Calculated properties

Compound & Space group & Theory & Pt–P nearest-neighbor distance [Å] & Dy–Pt nearest-neighbor distance [Å] \\
\hline
Pt8DyP2 & C2/m & r2SCAN meta-GGA & 2.21 & 3.00 \\